First-principles data

When GaSiO3 in P-31m, no. 162 is calculated with r²SCAN+rVV10, the conventional cell volume is 113.5 Å³, the number of atoms in the cell is 10 and the volume per atom is 11.35 Å³.

We ran r²SCAN+rVV10 on CuHg8Cd3Te12 in P1, no. 1 and found that its conventional cell volume is 806.4 Å³ and its number of atoms in the cell is 24.

When ordered Ba0.5Ca0.5ZnPb in P-3m1, no. 164 is calculated with HSE06, the unit cell volume (6 atoms) is 173.6 Å³ and the volume per atom is 28.94 Å³.

When Sb4S2Te3Se in Pm, no. 6 is calculated with rVV10, the cell volume is 300.9 Å³ and the number of formula units Z is 1.

When BaVZnF6 in P312, no. 149 is calculated with LDA, the conventional cell volume (Z = 1) is 134.6 Å³.

When Lu5Sn3 in P63/mcm, no. 193 is calculated with BEEF-vdW, the unit cell volume is 428.6 Å³ and the number of atoms in the cell is 16.

When spinel ZnV2O4 is calculated with r2SCAN (remark: not the ground state), the volume of the unit cell is 587.6 Å³, the number of formula units Z is 8 and the volume per atom is 10.49 Å³.

We ran PBEsol on Mn3InN in Pm-3m and found that its conventional cell volume is 56.35 Å³ and its number of atoms in the cell is 5.

We ran r2SCAN on RhBe3 in P-3m1, no. 164 and found that its cell volume is 75.12 Å³ and its number of formula units Z is 2.

When Sc2ZrInN in P4/mmm, no. 123 is calculated with MACE-MPA-0 (machine-learned potential), the unit-cell volume (5 atoms) is 89.96 Å³.

We ran GFN1-xTB (tight binding) on PbTe in P63/mmc, no. 194 and found that its conventional cell volume is 151.3 Å³ and its number of atoms in the cell is 4.

We ran r2SCAN on SrPdMnGe2 in F222 and found that its cell volume V is 398.9 Å³ and its number of atoms in the cell is 20.